First-principles data

According to r2SCAN, by a search for non-collinear orders, Fe₂GeO₅ (#58) has a net moment μ_net with unconstrained spin directions of 0.00 μB per formula unit.